Calculated properties

We ran r²SCAN on Rh2Al5 (Ibam) and found that its volume of the conventional unit cell is 413.0 Å³ and its number of formula units Z is 4.
When La2Pd9Al8 (R-3m) is calculated with GGA-PBE, the volume of the conventional unit cell (hexagonal axes, Z = 3) is 981.5 Å³.
We ran BLYP on GaAs and found that its volume of the conventional unit cell is 204.3 Å³ and its number of atoms in the cell is 8.
When In2AlGaSe6 (P1) is calculated with MACE-MPA-0 (machine-learned potential), the volume of the conventional unit cell (10 atoms) is 289.3 Å³.
We ran GGA-PBEsol on TaNbAs2SbP (Cm) and found that its volume of the conventional unit cell is 441.3 Å³ and its number of formula units Z is 4.
We ran GGA-PBEsol on Na2MgC2O6 (R-3) and found that its volume of the conventional unit cell (hexagonal axes) is 344.8 Å³ and its number of formula units Z is 3.
We ran PET-OMat-S (machine-learned potential) on Zr4C3N (Pm-3m) and found that its volume of the conventional unit cell is 102.6 Å³ and its number of atoms in the cell is 8.
When Sr4NiRuO8 (Cmmm) is calculated with r²SCAN, the volume of the conventional unit cell is 374.1 Å³ and the number of formula units Z is 2.
When ordered Zr0.5Ti0.5Pb (Pmma) is calculated with PET-OMat-S (machine-learned potential), the volume of the conventional unit cell is 184.2 Å³ and the number of atoms in the cell is 8.
We ran MACE-MPA-0 (machine-learned potential) on PdPtSiGe (Pmc2_1) and found that its volume of the conventional unit cell is 126.2 Å³ and its number of atoms in the cell is 8.
When ordered Mg0.25Zn0.75Se (Pm-3m) is calculated with SevenNet-l3i5 (machine-learned potential), the volume of the conventional unit cell (8 atoms) is 158.5 Å³.
We ran MACE-MPA-0 (machine-learned potential) on Pb3GeO6 (R-3) and found that its volume of the conventional unit cell (hexagonal axes, Z = 3) is 416.5 Å³.
When MoFeP (Pnma) is calculated with r²SCAN, the volume of the conventional unit cell (12 atoms) is 143.3 Å³.
We ran r²SCAN on Ti3InB (Pm-3m) and found that its volume of the conventional unit cell is 80.46 Å³, its number of atoms in the cell is 5 and its volume per atom is 16.09 Å³.
We ran MACE-MPA-0 (machine-learned potential) on Ir2AlInO8 (P-1) and found that its volume of the conventional unit cell is 134.2 Å³, its number of formula units Z is 1 and its volume per atom is 11.18 Å³.
We ran r²SCAN on Sr2Pd2Au15 (R-3m) and found that its volume of the conventional unit cell (hexagonal axes, Z = 3) is 1117 Å³.
When LaCo2Zn5 (Immm) is calculated with r²SCAN, the volume of the conventional unit cell (Z = 2) is 265.4 Å³.
We ran r²SCAN on Ba2CuOsO6 (I4/mmm) and found that its volume of the conventional unit cell is 266.6 Å³ and its number of formula units Z is 2.
We ran r2SCAN+D3(BJ) on 2H-TaS2 (P6_3/mmc) and found that its volume of the conventional unit cell is 117.4 Å³, its number of formula units Z is 2 and its volume per atom is 19.56 Å³.
We ran SevenNet-l3i5 (machine-learned potential) on rhombohedral KNbO3 and found that its volume of the conventional unit cell (hexagonal axes) is 205.3 Å³, its number of atoms in the cell is 15 and its volume per atom is 13.68 Å³.
When ScNiGa (P-62m) is calculated with GGA-PBEsol, the volume of the conventional unit cell (Z = 3) is 136.0 Å³ and the volume per atom is 15.11 Å³.
We ran r²SCAN on SrAl2As2O7 (R32) and found that its volume of the conventional unit cell (hexagonal axes, Z = 3) is 553.3 Å³.
When AlN (P42/mnm) is calculated with HSE, the volume of the conventional unit cell is 86.40 Å³ and the number of atoms in the cell is 8.
We ran DFT-LDA on TiMgGa (P6_3/mmc) and found that its volume of the conventional unit cell (Z = 2) is 97.13 Å³.